First-principles data

formula	space group	functional	result
C5H11CoNO7S	P21	r2SCAN+rVV10	elastic constant C$_{11}$ 46.0 GPa; elastic constant C$_{12}$ 19.0 GPa; elastic constant C$_{13}$ 22.4 GPa; elastic constant C$_{22}$ 38.2 GPa; elastic constant C$_{23}$ 17.0 GPa; elastic constant C$_{33}$ 50.1 GPa
VAgRb$_{2}$S$_{4}$	Fddd	r2SCAN+rVV10	elastic constant C$_{11}$ 66.7 GPa; elastic constant C$_{12}$ 14.9 GPa; elastic constant C$_{13}$ 9.6 GPa; elastic constant C$_{22}$ 30.3 GPa; elastic constant C$_{23}$ 12.7 GPa; elastic constant C$_{33}$ 31.6 GPa
CoThSi$_{3}$	I4mm	r2SCAN	elastic constant C$_{11}$ 230 GPa; elastic constant C$_{12}$ 87.5 GPa; elastic constant C$_{13}$ 93.4 GPa; elastic constant C$_{33}$ 248 GPa; elastic constant C$_{44}$ 78.4 GPa; elastic constant C$_{66}$ 93.6 GPa
GeTa$_{3}$P$_{6}$O$_{24}$	R3	r2SCAN	elastic constant C$_{15}$ 4.4 GPa
MoTiSb$_{4}$	Cm	r2SCAN	elastic constant C$_{11}$ 223 GPa; elastic constant C$_{12}$ 55.9 GPa; elastic constant C$_{13}$ 37.8 GPa; elastic constant C$_{22}$ 152 GPa; elastic constant C$_{23}$ 64.4 GPa; elastic constant C$_{33}$ 179 GPa
Al$_{2}$GeS$_{4}$	C2/m	r2SCAN	elastic constant C$_{46}$ -15.8 GPa
GaY$_{5}$S$_{9}$	P$\bar{1}$	r2SCAN+rVV10	elastic constant C$_{24}$ -5.3 GPa; elastic constant C$_{25}$ 1.5 GPa; elastic constant C$_{26}$ 1.1 GPa; elastic constant C$_{34}$ 6.8 GPa; elastic constant C$_{35}$ 2.6 GPa; elastic constant C$_{36}$ -1.0 GPa
BaZnSe$_{2}$O$_{6}$	P2$_{1}$/c	r2SCAN	elastic constant C$_{11}$ 75.7 GPa; elastic constant C$_{12}$ 24.2 GPa; elastic constant C$_{13}$ 16.8 GPa; elastic constant C$_{22}$ 37.5 GPa; elastic constant C$_{23}$ 20.4 GPa; elastic constant C$_{33}$ 59.4 GPa
CoMnCrO4	P4122	r2SCAN+U	elastic constant C$_{11}$ 312 GPa; elastic constant C$_{12}$ 99.7 GPa; elastic constant C$_{13}$ 144 GPa; elastic constant C$_{33}$ 248 GPa; elastic constant C$_{44}$ 87.4 GPa; elastic constant C$_{66}$ 39.3 GPa
WCu$_{2}$Te$_{4}$	P$\bar{4}$2m	r2SCAN+rVV10	elastic constant C$_{11}$ 69.0 GPa; elastic constant C$_{12}$ 15.9 GPa; elastic constant C$_{13}$ 10.3 GPa; elastic constant C$_{33}$ 31.3 GPa; elastic constant C$_{44}$ 9.8 GPa; elastic constant C$_{66}$ 22.1 GPa
MoGdO$_{5}$	P2$_{1}$/c	r2SCAN	elastic constant C$_{44}$ 20.3 GPa; elastic constant C$_{55}$ 37.2 GPa; elastic constant C$_{66}$ 30.0 GPa; elastic constant C$_{15}$ -7.8 GPa; elastic constant C$_{25}$ -10.7 GPa; elastic constant C$_{35}$ -29.8 GPa
GaMoTiC	P$\bar{3}$m1	r2SCAN	elastic constant C$_{11}$ 327 GPa; elastic constant C$_{12}$ 84.7 GPa; elastic constant C$_{13}$ 118 GPa; elastic constant C$_{33}$ 307 GPa; elastic constant C$_{44}$ 139 GPa; elastic constant C$_{14}$ 0.8 GPa
Rh$_{4}$Ni$_{2}$Sc$_{2}$B	I4/mmm	r2SCAN	elastic constant C$_{11}$ 338 GPa; elastic constant C$_{12}$ 114 GPa; elastic constant C$_{13}$ 150 GPa; elastic constant C$_{33}$ 278 GPa; elastic constant C$_{44}$ 87.7 GPa; elastic constant C$_{66}$ 75.9 GPa
SrGaAlSe4	P4/nbm	r2SCAN+rVV10	elastic constant C$_{11}$ 56.3 GPa; elastic constant C$_{12}$ 22.2 GPa; elastic constant C$_{13}$ 18.7 GPa; elastic constant C$_{33}$ 101 GPa; elastic constant C$_{44}$ 22.4 GPa; elastic constant C$_{66}$ 20.7 GPa
Nb$_{2}$AgPS$_{10}$	C2/c	r2SCAN+rVV10	elastic constant C$_{46}$ -2.9 GPa
Y2Cu5Al5	Pmmm	r2SCAN	elastic constant C$_{44}$ 68.9 GPa; elastic constant C$_{55}$ 87.6 GPa; elastic constant C$_{66}$ 81.7 GPa
CdSr$_{2}$As$_{2}$	Cmc2$_{1}$	r2SCAN+rVV10	elastic constant C$_{11}$ 103 GPa; elastic constant C$_{12}$ 30.9 GPa; elastic constant C$_{13}$ 28.0 GPa; elastic constant C$_{22}$ 76.8 GPa; elastic constant C$_{23}$ 31.0 GPa; elastic constant C$_{33}$ 56.2 GPa
Zn2SnTe4	P-42m	r2SCAN+rVV10	elastic constant C$_{11}$ 53.7 GPa; elastic constant C$_{12}$ 25.3 GPa; elastic constant C$_{13}$ 30.6 GPa; elastic constant C$_{33}$ 55.3 GPa; elastic constant C$_{44}$ 29.8 GPa; elastic constant C$_{66}$ 25.9 GPa
Pt$_{6}$MnMg$_{5}$	Immm	r2SCAN	elastic constant C$_{44}$ 89.0 GPa; elastic constant C$_{55}$ 87.3 GPa; elastic constant C$_{66}$ 88.7 GPa
3R-CrAgO$_{2}$	-	r2SCAN+U	elastic constant C$_{11}$ 263 GPa; elastic constant C$_{12}$ 80.9 GPa; elastic constant C$_{13}$ 99.9 GPa; elastic constant C$_{33}$ 412 GPa; elastic constant C$_{44}$ 15.5 GPa; elastic constant C$_{14}$ -1.0 GPa
Ag2In2Se3S	C2	r2SCAN+rVV10 and r2SCAN	elastic constant C$_{11}$ 60.5 GPa; elastic constant C$_{12}$ 39.8 GPa; elastic constant C$_{13}$ 21.0 GPa; elastic constant C$_{22}$ 60.2 GPa; elastic constant C$_{23}$ 34.0 GPa; elastic constant C$_{33}$ 38.8 GPa
ReUB$_{4}$	Pbam	r2SCAN	elastic constant C$_{11}$ 546 GPa; elastic constant C$_{12}$ 104 GPa; elastic constant C$_{13}$ 136 GPa; elastic constant C$_{22}$ 549 GPa; elastic constant C$_{23}$ 130 GPa; elastic constant C$_{33}$ 444 GPa
fergusonite NbLuO$_{4}$	C2/c	r2SCAN	elastic constant C$_{44}$ 52.9 GPa; elastic constant C$_{55}$ 95.5 GPa; elastic constant C$_{66}$ 56.8 GPa; elastic constant C$_{15}$ 24.2 GPa; elastic constant C$_{25}$ -5.0 GPa; elastic constant C$_{35}$ -26.4 GPa
Mn$_{5}$C$_{2}$	C2/c	r2SCAN	elastic constant C$_{44}$ 129 GPa; elastic constant C$_{55}$ 113 GPa; elastic constant C$_{66}$ 28.2 GPa; elastic constant C$_{15}$ -11.8 GPa; elastic constant C$_{25}$ 1.1 GPa; elastic constant C$_{35}$ 1.0 GPa